Simulation summary

Calculations on S2 Sn1 Ta1 (No. 194) with r²SCAN+rVV10 yield a unit cell volume (Z = 2) of 166.0 Å³ and a volume per atom of 20.75 Å³.
With r²SCAN, we obtain for Hf4 Mo1 N5 (No. 87) a unit cell volume of 226.8 Å³ and a number of formula units Z of 2.
Calculations on Bi1 Br6 Li2 Na1 (No. 148) with MS1 yield a unit cell volume (hexagonal axes) of 893.8 Å³ and a number of atoms in the cell of 30.
Calculations on Au1 Pb1 Sb1 (No. 194) with GGA-PBEsol yield a unit cell volume of 158.0 Å³ and a number of formula units Z of 2.
With r²SCAN, we obtain for Ag1 Al1 Cd2 Te4 (No. 121) a unit cell volume (16 atoms) of 526.8 Å³ and a volume per atom of 32.93 Å³.
Calculations on Co2 O6 Sb1 Sc1 (No. 146) with HISS (remark: not the ground state) yield a unit cell volume (hexagonal axes) of 327.8 Å³ and a number of atoms in the cell of 30.
With r²SCAN+D4, we obtain for Ba2 Hg1 In1 (No. 225) a unit cell volume (Z = 4) of 594.9 Å³.
Calculations on As1 Cd1 Pd5 (No. 123) with r²SCAN yield a unit cell volume of 113.0 Å³ and a number of atoms in the cell of 7.